Computed values

tetragonal double perovskite Sr$_2$GaSbO$_6$ / r²SCAN+rVV10 / unit cell volume 241.8 Å³ / number of formula units Z 2
ZrGeSi$_2$O$_8$ in Imm2 / MACE-MPA-0 (machine-learned potential) / unit cell volume 234.2 Å³ / number of formula units Z 2
ZrNi$_3$Ge$_4$ in Pm / PBEsol / unit-cell volume (8 atoms) 116.6 Å³
Cu$_2$In$_2$Sn in I4/mmm / r²SCAN / unit cell volume (10 atoms) 194.5 Å³